formula & symmetry & method & result \\
\hline
Fe₃Co₂Pt₆Ni & Amm2 & EAM (force field) & cell volume 307.2 Å³; number of atoms in the cell 24 \\
Li2BeSi & Imm2 & DFT (r2SCAN) & conventional cell volume (Z = 2) 95.06 Å³ \\